When La2GeO2S3 in Pnma is calculated with r²SCAN, the elastic constant (C44) is 36.2 GPa, the elastic constant (C55) is 37.0 GPa and the elastic constant (C66) is 40.7 GPa.
We ran r²SCAN+rVV10 with HSE06 band edges on the Be(0001)–corundum-structured Al2O3(0001) interface and found that its electron barrier is 5.15 eV.
When Ba2CdSeO6 in Fm-3m is calculated with PET-OMAD-S (machine-learned potential), the lowest optical phonon at the zone centre (negative if imaginary) is 59.42 cm⁻¹.
When CaCu3Ga2Ta2O12 in Pn-3 is calculated with r²SCAN+U, the field gradient's asymmetry (Ga) is 0.00, the quadrupole coupling size (Ga) is 2.02 MHz, the highest NQR line (Ga) is 1.01 MHz, the field gradient Vzz (Ta) is -4.39 ×10²¹ V/m², the field gradient's asymmetry (Ta) is 0.00 and the quadrupole coupling size (Ta) is 337 MHz.